formula	space group	case	theory	ΔBE (initial-state contribution) [eV]
LaY$_{7}$O$_{12}$	#24	La 3d XPS peak, reference: fcc lanthanum, in space group 225	r2SCAN	-4.32
Sr$_{3}$ZnRhO$_{6}$	#167	Zn 2p XPS peak, reference: zinc, in space group 194	r2SCAN	-2.84
La$_{2}$NiO$_{4}$	#64	Ni 2p XPS peak, reference: NiAl, in space group 221	r2SCAN	-0.44
La4Ti3O12	R-3	La 3d core level, reference: fcc lanthanum, in space group 225	r2SCAN	-3.18